compound	space group	case	functional	remark	hole effective mass m$_{h}$* harmonically averaged over directions [mₑ]
GaSbO$_{4}$	No. 13	-	r²SCAN	doubtful	4.735
Ag$_{3}$AsSe$_{3}$	No. 161	-	GGA-PBEsol	-	0.348
InGa7Se6S2	P3m1	-	DFT-LDA	-	0.247
Na$_{3}$InI$_{6}$ (sodium indium iodide)	No. 148	-	r2SCAN+D3(BJ)-ATM	-	0.747
TiGeO$_{4}$	No. 119	-	rev-vdW-DF2	doubtful	1.958
Pb4SeS2Te	C2/m	-	GGA-PBEsol	doubtful	0.105
TlGaCl6	C2	-	LDA (VWN)	doubtful	1.979
InSiTe$_{3}$	-	nanosheet, +1.5% biaxial strain in its plane	GLLB-SC	-	0.387
Rb$_{2}$LuSbTe$_{4}$	No. 10	-	r²SCAN	doubtful	0.401
C$_{6}$H$_{8}$Cl$_{6}$Cu$_{2}$N$_{4}$	No. 2	-0.8% biaxial strain in the (001) plane	rVV10	not the ground state; doubtful: the gap is so narrow that the bands may be inverted	1.479
face-centered cubic Xe	-	-	rSCAN	-	1.514
PbMg$_{4}$Se$_{5}$ (lead magnesium selenide)	No. 44	-	GGA-PBEsol	doubtful	1.979